Computed values

CuAlCOCl4 (#2), uniaxial strain ∥ [100]: -0.5%; PET-OMat-S+D3(BJ) (machine-learned potential); wavenumber of the lowest-lying optical phonon at the Brillouin zone centre (negative if imaginary): 37.15 cm^-1
Y3ScO6 (#148), uniaxial strain ∥ [11-20]: +1%; DFT (PBEsol); wavenumber of the lowest-lying optical phonon at the Brillouin zone centre (negative if imaginary): 104.0 cm^-1; ⟨ε∞⟩: 4.196; direction-averaged n(0): 2.048
AgCdSbO4 (#82); r2SCAN meta-GGA; wavenumber of the lowest-lying optical phonon at the Brillouin zone centre (negative if imaginary): 31.32 cm^-1
copper(II) sulfate (CuSO4) (#82), in the AgSO4 lattice; HSE06 hybrid DFT (remark: doubtful: the cells may be in different spin or electronic states, so their differences needn't come from the stated change); wavenumber of the lowest-lying optical phonon at the Brillouin zone centre (negative if imaginary): 127.4 cm^-1
NbRh3Al2 (#123); r2SCAN meta-GGA; wavenumber of the lowest-lying optical phonon at the Brillouin zone centre (negative if imaginary): 113.0 cm^-1
In4NAs3 (#38), (001)-plane biaxial strain: -2.25%, cell clamped out of plane; MACE-MPA-0 (machine-learned potential); wavenumber of the lowest-lying optical phonon at the Brillouin zone centre (negative if imaginary): 41.04 cm^-1
Mg2SeTe (#122), (001) plane strained biaxially by -2.4%; DFT (PBEsol); wavenumber of the lowest-lying optical phonon at the Brillouin zone centre (negative if imaginary): 53.83 cm^-1; ⟨ε∞⟩: 5.292; direction-averaged n(0): 2.300; birefringence Δn (ne − no): 0.019
Ba5Se4Te (#87), in the Sr5Se4Te lattice; DFT (PBEsol); wavenumber of the lowest-lying optical phonon at the Brillouin zone centre (negative if imaginary): 42.96 cm^-1